| crystal | space group | method | result |
|---|---|---|---|
| hexagonal ZrCo6Ge3Si3 | P-6m2, no. 187 | r2SCAN | conventional cell volume 160.9 Å³; number of atoms in the cell 13 |
| monoclinic TiNi8Ga3 | Pm, no. 6 | r2SCAN | conventional cell volume (Z = 1) 138.0 Å³ |
| Mn3Ge | R-3m | SOGGA11 | conventional cell volume (hexagonal axes, Z = 3) 154.5 Å³ |
| orthorhombic CuFeI3 | C2221, no. 20 | r²SCAN+rVV10 | conventional cell volume (20 atoms) 643.2 Å³ |